crystal	symmetry	system	theory	result
Ag2CuPO4	P1	-	self-consistent phonons (a learned potential corrected by r2SCAN, on DFT's structure as the potential relaxed it when warm)	vibrational entropy at 300 K by SCPH in a potential corrected to r2SCAN 215.2 J/(mol K); vibrational free energy at 300 K by SCPH in a potential corrected to r2SCAN 21.5 meV per atom; volume at 300 K by SCPH in a potential corrected to r2SCAN 12.97 Å³ per atom; anharmonicity σ at 300 K by SCPH in a potential corrected to r2SCAN 0.254
tetragonal NbNi₈	I4/mmm, #139	(100) facet, film 3.7 angstroms in thickness	PBEsol+DMFT	electronic heat capacity coefficient γ 104.49 mJ/(mol K²)